Computed values

According to SevenNet-l3i5 (machine-learned potential), tetragonal Ba3InO4F in I4/mcm has a cell volume V (36 atoms) of 684.8 Å³.
According to r2SCAN+rVV10, rhombohedral lead zinc fluoride (PbZnF6) in R-3 has a conventional cell volume (hexagonal axes, Z = 3) of 317.0 Å³ and a volume per atom of 13.21 Å³.
At the MACE-MPA-0+D3(BJ) (machine-learned potential) level, tetragonal lead bismuth niobate in I4/mmm shows a unit cell volume of 387.0 Å³ and a number of atoms in the cell of 28.
According to PET-OMat-S (machine-learned potential), rhombohedral lithium iron fluoride (LiFeF6) in R-3 has a cell volume (hexagonal axes) of 361.3 Å³, a number of formula units Z of 3 and a volume per atom of 15.06 Å³.
According to r2SCAN+rVV10, tetragonal TaPt2Al intermetallic in P4/mmm has a volume of the unit cell of 60.34 Å³, a number of atoms in the cell of 4 and a volume per atom of 15.09 Å³.
According to DFT-LDA, trigonal Mg3Zn3Se5Te in P3m1 has a volume of the conventional unit cell of 295.2 Å³, a number of atoms in the cell of 12 and a volume per atom of 24.60 Å³.
At the r2SCAN+U level, RaSrCrAmO6 in C2/c shows a conventional cell volume of 560.4 Å³ and a number of formula units Z of 4.
At the MACE-MPA-0 (machine-learned potential) level, tetragonal strontium hafnium titanium oxide (Sr2HfTiO6) in I4/m shows a conventional cell volume of 261.7 Å³ and a number of formula units Z of 2.